When Nb8Cu in Fmmm is calculated with DFT-PBEsol, the unit cell volume (36 atoms) is 610.0 Å³.

We ran DFT-PBEsol on TiVCu2Ge4 in P4mm and found that its volume of the conventional unit cell (8 atoms) is 113.0 Å³ and its volume per atom is 14.12 Å³.

When AlSb in P4/mmm is calculated with DFT (LDA), the cell volume V (2 atoms) is 43.12 Å³.

When Mg2Cd2TeSe3 in C2 is calculated with MACE-MPA-0 (machine-learned potential), the unit cell volume is 483.2 Å³ and the number of formula units Z is 2.